Within PET-OMAD-S (machine-learned potential), famatinite-type Cu3AsSe4 (uniaxial strain ε = -0.8% along [001]) is found to have a lowest Γ-point phonon frequency excluding acoustic modes (imaginary reported as negative) of 56.85 cm^-1.

Within DFT (r2SCAN), PdPtCuAu (P4mm) is found to have an interband imaginary permittivity ε″ at 3 eV of 11 and an interband imaginary permittivity ε″ at 5 eV of 5.1.

Within r2SCAN+U, Na3CrCl6 (sodium chromium chloride) (P-31c, No. 163) is found to have a Na RMS displacement per axis at 298 K of 0.163 Å, a Cr RMS displacement per axis at 298 K of 0.126 Å and a Cl RMS displacement per axis at 298 K of 0.158 Å.

Hole transport in chalcopyrite GaAlAs2 was studied in r2SCAN with spin–orbit coupling, where its peak thermoelectric power factor per relaxation time at 300 K for a thermopower magnitude of 100 μV/K or more equals 7.4 ×10¹⁰ W/(m K² s) and its peak thermoelectric power factor per relaxation time at 600 K for a thermopower magnitude of 100 μV/K or more equals 33 ×10¹⁰ W/(m K² s).